With DFT (r2SCAN), we obtain for LiLaB<sub>2</sub>O<sub>5</sub> (space group C2) a unit-cell volume (18 atoms) of 201.1 Å³ and a volume per atom of 11.17 Å³. Calculations on CsNb<sub>3</sub>O<sub>2</sub>N<sub>4</sub> (space group Immm) with r²SCAN+rVV10 yield a cell volume of 638.4 Å³ and a number of atoms in the cell of 40. Calculations on Mn2AsPO8 (space group Pc) with PBE+U yield a cell volume (Z = 2) of 394.3 Å³ and a volume per atom of 16.43 Å³. With r²SCAN+rVV10, we obtain for SnGeBi<sub>4</sub>Te<sub>8</sub> (space group C2/m) a unit cell volume (28 atoms) of 933.9 Å³. Calculations on Mg<sub>4</sub>ZrSnO<sub>8</sub> (space group F-43m) with DFT (r2SCAN) yield a cell volume V (Z = 4) of 635.2 Å³. Calculations on SrCuCl<sub>4</sub> (space group I4/mcm) with DFT-PBEsol yield a unit-cell volume (24 atoms) of 579.1 Å³. With vdW-DF2, we obtain for CrB-type niobium monoboride a unit-cell volume (Z = 4) of 95.76 Å³ and a volume per atom of 11.97 Å³. With MACE-MPA-0 (machine-learned potential), we obtain for antiperovskite Mn<sub>3</sub>PtN (remark: not the ground state) a unit-cell volume of 59.55 Å³ and a number of formula units Z of 1. With DFT-PBE, we obtain for Si<sub>2</sub>GeSn (space group R3m) a unit cell volume (hexagonal axes) of 297.8 Å³ and a number of formula units Z of 3. Calculations on AlIn<sub>2</sub>BN<sub>4</sub> (space group Cm) with PET-OMat-S (machine-learned potential) yield a volume of the conventional unit cell of 188.5 Å³, a number of formula units Z of 2 and a volume per atom of 11.78 Å³. Calculations on thallium lead triiodide (space group R-3) with DFT (r2SCAN) yield a unit-cell volume (hexagonal axes) of 1418 Å³ and a number of atoms in the cell of 30. Calculations on MoCo (space group Pmma) with optB88-vdW yield a volume of the conventional unit cell of 51.56 Å³, a number of atoms in the cell of 4 and a volume per atom of 12.89 Å³. With DFT (r2SCAN), we obtain for CuZnMo<sub>2</sub>O<sub>8</sub> (space group P1) a unit cell volume (36 atoms) of 514.8 Å³ and a volume per atom of 14.30 Å³. Calculations on In<sub>6</sub>AsPO<sub>8</sub> (space group P23) with SevenNet-0 (machine-learned potential) yield a unit cell volume of 288.2 Å³ and a number of atoms in the cell of 16. With DFT-PBEsol, we obtain for Hg<sub>7</sub>Se<sub>6</sub>Te (space group R3m) a cell volume (hexagonal axes) of 1244 Å³ and a number of atoms in the cell of 42. With r²SCAN+rVV10, we obtain for ZrSeTe (space group P3m1) a cell volume V (Z = 1) of 85.40 Å³.